Simulation summary

formula & space group & method & total spin moment per formula unit [μB] \\
\hline
KZnHTe & P21/m & r2SCAN+rVV10 & 0.00 \\